formula  space group  case  theory  remark  result
Sr₂GaGeN  #11  hole carriers  HSE06+SOC  -  Seebeck coefficient at 300 K and a carrier concentration of 1e+18 cm⁻³ 417 uV/K; Seebeck coefficient at 300 K and a carrier concentration of 1e+19 cm⁻³ 227 uV/K; Seebeck coefficient at 300 K and a carrier concentration of 1e+20 cm⁻³ 86 uV/K; Seebeck coefficient at 300 K and a carrier concentration of 1e+21 cm⁻³ 15 uV/K
SmMgGa  #189  free carriers (electrons)  HSE06  -  Seebeck coefficient at 300 K and a carrier concentration of 1e+18 cm⁻³ -18 uV/K; Seebeck coefficient at 300 K and a carrier concentration of 1e+19 cm⁻³ -18 uV/K; Seebeck coefficient at 300 K and a carrier concentration of 1e+20 cm⁻³ -19 uV/K; Seebeck coefficient at 300 K and a carrier concentration of 1e+21 cm⁻³ -23 uV/K
TlC₃H₂Se  #2  free carriers (electrons)  r²SCAN+SOC  -  Seebeck coefficient at 300 K and a carrier concentration of 1e+18 cm⁻³ -451 uV/K; Seebeck coefficient at 300 K and a carrier concentration of 1e+19 cm⁻³ -261 uV/K; Seebeck coefficient at 300 K and a carrier concentration of 1e+20 cm⁻³ -124 uV/K; Seebeck coefficient at 300 K and a carrier concentration of 1e+21 cm⁻³ -58 uV/K
ordered CaSe₀.₅S₀.₅  #166  free carriers (electrons)  HSE06+SOC  -  Seebeck coefficient at 300 K and a carrier concentration of 1e+18 cm⁻³ -492 uV/K; Seebeck coefficient at 300 K and a carrier concentration of 1e+19 cm⁻³ -297 uV/K; Seebeck coefficient at 300 K and a carrier concentration of 1e+20 cm⁻³ -122 uV/K; Seebeck coefficient at 300 K and a carrier concentration of 1e+21 cm⁻³ -31 uV/K
As₂Te₂S  #2  hole carriers  HSE06+SOC  -  Seebeck coefficient at 300 K and a carrier concentration of 1e+18 cm⁻³ 496 uV/K; Seebeck coefficient at 300 K and a carrier concentration of 1e+19 cm⁻³ 300 uV/K; Seebeck coefficient at 300 K and a carrier concentration of 1e+20 cm⁻³ 122 uV/K; Seebeck coefficient at 300 K and a carrier concentration of 1e+21 cm⁻³ 32 uV/K
Ag₂MgSnTe₄  #82  hole carriers  HSE06+SOC  -  Seebeck coefficient at 300 K and a carrier concentration of 1e+18 cm⁻³ 441 uV/K; Seebeck coefficient at 300 K and a carrier concentration of 1e+19 cm⁻³ 256 uV/K; Seebeck coefficient at 300 K and a carrier concentration of 1e+20 cm⁻³ 108 uV/K; Seebeck coefficient at 300 K and a carrier concentration of 1e+21 cm⁻³ 34 uV/K
Mg₂HfZrN₄  #10  free carriers (electrons)  r²SCAN+SOC  -  Seebeck coefficient at 300 K and a carrier concentration of 1e+18 cm⁻³ -483 uV/K; Seebeck coefficient at 300 K and a carrier concentration of 1e+19 cm⁻³ -290 uV/K; Seebeck coefficient at 300 K and a carrier concentration of 1e+20 cm⁻³ -124 uV/K; Seebeck coefficient at 300 K and a carrier concentration of 1e+21 cm⁻³ -32 uV/K
CaZn2P2  P-3m1  holes  HSE06+SOC  -  Seebeck coefficient at 300 K and a carrier concentration of 1e+18 cm⁻³ 438 uV/K; Seebeck coefficient at 300 K and a carrier concentration of 1e+19 cm⁻³ 251 uV/K; Seebeck coefficient at 300 K and a carrier concentration of 1e+20 cm⁻³ 108 uV/K; Seebeck coefficient at 300 K and a carrier concentration of 1e+21 cm⁻³ 31 uV/K
GaSiS₃  #162  hole carriers  HSE06+SOC  -  Seebeck coefficient at 300 K and a carrier concentration of 1e+18 cm⁻³ 678 uV/K; Seebeck coefficient at 300 K and a carrier concentration of 1e+19 cm⁻³ 480 uV/K; Seebeck coefficient at 300 K and a carrier concentration of 1e+20 cm⁻³ 281 uV/K; Seebeck coefficient at 300 K and a carrier concentration of 1e+21 cm⁻³ 87 uV/K
LiHoGe  P-62m  electrons  r²SCAN+SOC  The undoped crystal's own electrons and holes change the coefficient by 10 μV/K or more up to 10²⁰ per cm³ at 300 K, up to 10²⁰ at 600 K and up to 10²⁰ at 900 K, and the second set's often at heavier doping and lower temperature too. Those values hang on the overlap, and on giving electrons and holes the same relaxation time. r2SCAN can close a real gap. In the DFT code and without spin-orbit coupling, HSE06 gives these bands no gap  Seebeck coefficient at 300 K and a carrier concentration of 1e+18 cm⁻³ -38 uV/K; Seebeck coefficient at 300 K and a carrier concentration of 1e+19 cm⁻³ -41 uV/K; Seebeck coefficient at 300 K and a carrier concentration of 1e+20 cm⁻³ -46 uV/K; Seebeck coefficient at 300 K and a carrier concentration of 1e+21 cm⁻³ -13 uV/K
monoclinic hafnium dioxide  #14  hole carriers  r²SCAN+SOC  -  Seebeck coefficient at 300 K and a carrier concentration of 1e+18 cm⁻³ 683 uV/K; Seebeck coefficient at 300 K and a carrier concentration of 1e+19 cm⁻³ 485 uV/K; Seebeck coefficient at 300 K and a carrier concentration of 1e+20 cm⁻³ 290 uV/K; Seebeck coefficient at 300 K and a carrier concentration of 1e+21 cm⁻³ 107 uV/K
magnesium trifluoromethanesulfonate (MgC₂S₂O₆F₆)  #148  free carriers (electrons)  HSE06+SOC  -  Seebeck coefficient at 300 K and a carrier concentration of 1e+18 cm⁻³ -506 uV/K; Seebeck coefficient at 300 K and a carrier concentration of 1e+19 cm⁻³ -310 uV/K; Seebeck coefficient at 300 K and a carrier concentration of 1e+20 cm⁻³ -131 uV/K; Seebeck coefficient at 300 K and a carrier concentration of 1e+21 cm⁻³ -31 uV/K
Ni2In-type strontium difluoride  #194  hole carriers  HSE06+SOC  -  Seebeck coefficient at 300 K and a carrier concentration of 1e+18 cm⁻³ 689 uV/K; Seebeck coefficient at 300 K and a carrier concentration of 1e+19 cm⁻³ 491 uV/K; Seebeck coefficient at 300 K and a carrier concentration of 1e+20 cm⁻³ 297 uV/K; Seebeck coefficient at 300 K and a carrier concentration of 1e+21 cm⁻³ 134 uV/K
TaRuSb  #216  hole carriers  HSE06+SOC  -  Seebeck coefficient at 300 K and a carrier concentration of 1e+18 cm⁻³ 577 uV/K; Seebeck coefficient at 300 K and a carrier concentration of 1e+19 cm⁻³ 380 uV/K; Seebeck coefficient at 300 K and a carrier concentration of 1e+20 cm⁻³ 198 uV/K; Seebeck coefficient at 300 K and a carrier concentration of 1e+21 cm⁻³ 77 uV/K
MgHgSe2  R3m  electrons  r²SCAN+SOC  The undoped crystal's own electrons and holes change the coefficient by 10 μV/K or more up to 10¹⁸ per cm³ at 900 K, and the second set's often at heavier doping and lower temperature too. Those values hang on the gap, and on giving electrons and holes the same relaxation time. r2SCAN usually makes a gap too narrow. HSE06 gives these bands a gap of 1.00 eV  Seebeck coefficient at 300 K and a carrier concentration of 1e+18 cm⁻³ -187 uV/K; Seebeck coefficient at 300 K and a carrier concentration of 1e+19 cm⁻³ -61 uV/K
ordered ZnSe₀.₈S₀.₂  #156  hole carriers  r²SCAN+SOC  -  Seebeck coefficient at 300 K and a carrier concentration of 1e+18 cm⁻³ 387 uV/K; Seebeck coefficient at 300 K and a carrier concentration of 1e+19 cm⁻³ 200 uV/K; Seebeck coefficient at 300 K and a carrier concentration of 1e+20 cm⁻³ 103 uV/K; Seebeck coefficient at 300 K and a carrier concentration of 1e+21 cm⁻³ 39 uV/K
SrTi2O5  Cmcm  electrons  HSE06+SOC  -  Seebeck coefficient at 300 K and a carrier concentration of 1e+18 cm⁻³ -621 uV/K; Seebeck coefficient at 300 K and a carrier concentration of 1e+19 cm⁻³ -424 uV/K; Seebeck coefficient at 300 K and a carrier concentration of 1e+20 cm⁻³ -236 uV/K; Seebeck coefficient at 300 K and a carrier concentration of 1e+21 cm⁻³ -77 uV/K
pyrite-type platinum diantimonide  #205  hole carriers  r²SCAN+SOC  The undoped crystal's own electrons and holes change the coefficient by 10 μV/K or more up to 10¹⁹ per cm³ at 300 K, up to 10²⁰ at 600 K and up to 10²⁰ at 900 K, and the second set's often at heavier doping and lower temperature too. Those values hang on the gap, and on giving electrons and holes the same relaxation time. HSE06 gives these bands a gap of 0.11 eV  Seebeck coefficient at 300 K and a carrier concentration of 1e+18 cm⁻³ 62 uV/K; Seebeck coefficient at 300 K and a carrier concentration of 1e+19 cm⁻³ 144 uV/K; Seebeck coefficient at 300 K and a carrier concentration of 1e+20 cm⁻³ 162 uV/K; Seebeck coefficient at 300 K and a carrier concentration of 1e+21 cm⁻³ 48 uV/K
InGaF4  C2/c  electrons  HSE06+SOC  -  Seebeck coefficient at 300 K and a carrier concentration of 1e+18 cm⁻³ -410 uV/K; Seebeck coefficient at 300 K and a carrier concentration of 1e+19 cm⁻³ -219 uV/K; Seebeck coefficient at 300 K and a carrier concentration of 1e+20 cm⁻³ -73 uV/K; Seebeck coefficient at 300 K and a carrier concentration of 1e+21 cm⁻³ -54 uV/K
K2Sn(NH2)6  R-3  holes  r²SCAN+SOC  The holes are so heavy that they may hop rather than move in bands, which the calculation assumes  Seebeck coefficient at 300 K and a carrier concentration of 1e+18 cm⁻³ 780 uV/K; Seebeck coefficient at 300 K and a carrier concentration of 1e+19 cm⁻³ 582 uV/K; Seebeck coefficient at 300 K and a carrier concentration of 1e+20 cm⁻³ 383 uV/K; Seebeck coefficient at 300 K and a carrier concentration of 1e+21 cm⁻³ 185 uV/K
Ag3AsO4  C2/c  holes  r²SCAN+SOC  The undoped crystal's own electrons and holes change the coefficient by 10 μV/K or more up to 10¹⁹ per cm³ at 600 K and up to 10²⁰ at 900 K, and the second set's often at heavier doping and lower temperature too. Those values, of which some even have their sign reversed, hang on the gap, and on giving electrons and holes the same relaxation time. r2SCAN usually makes a gap too narrow. HSE06 gives these bands a gap of 1.28 eV  Seebeck coefficient at 300 K and a carrier concentration of 1e+18 cm⁻³ 630 uV/K; Seebeck coefficient at 300 K and a carrier concentration of 1e+19 cm⁻³ 441 uV/K; Seebeck coefficient at 300 K and a carrier concentration of 1e+20 cm⁻³ 249 uV/K; Seebeck coefficient at 300 K and a carrier concentration of 1e+21 cm⁻³ 86 uV/K
CsAg₃S₂  #12  hole carriers  HSE06+SOC  -  Seebeck coefficient at 300 K and a carrier concentration of 1e+18 cm⁻³ 590 uV/K; Seebeck coefficient at 300 K and a carrier concentration of 1e+19 cm⁻³ 392 uV/K; Seebeck coefficient at 300 K and a carrier concentration of 1e+20 cm⁻³ 196 uV/K; Seebeck coefficient at 300 K and a carrier concentration of 1e+21 cm⁻³ 51 uV/K
ordered Ga₀.₅Al₀.₅P  #122  free carriers (electrons)  HSE06+SOC  -  Seebeck coefficient at 300 K and a carrier concentration of 1e+18 cm⁻³ -483 uV/K; Seebeck coefficient at 300 K and a carrier concentration of 1e+19 cm⁻³ -288 uV/K; Seebeck coefficient at 300 K and a carrier concentration of 1e+20 cm⁻³ -116 uV/K; Seebeck coefficient at 300 K and a carrier concentration of 1e+21 cm⁻³ -33 uV/K
CaHf(BO₃)₂  #148  hole carriers  r²SCAN+SOC  -  Seebeck coefficient at 300 K and a carrier concentration of 1e+18 cm⁻³ 696 uV/K; Seebeck coefficient at 300 K and a carrier concentration of 1e+19 cm⁻³ 498 uV/K; Seebeck coefficient at 300 K and a carrier concentration of 1e+20 cm⁻³ 304 uV/K; Seebeck coefficient at 300 K and a carrier concentration of 1e+21 cm⁻³ 136 uV/K